With DFT (r2SCAN), we obtain for NaSbTe2 [R-3m] (carriers: holes, per-atom: 0.1) a superconducting Tc at 0.1 holes/atom (r2SCAN) of 1.3 K, a superconducting Tc from an anisotropic r2SCAN calculation at a hole concentration of 0.1 per atom of 1.6 K, an electron-phonon coupling strength calculated with r2SCAN at a hole concentration of 0.1 per atom of 0.54 and a logarithmic average phonon frequency ω_log at 0.1 holes per atom in r2SCAN of 7.9 meV.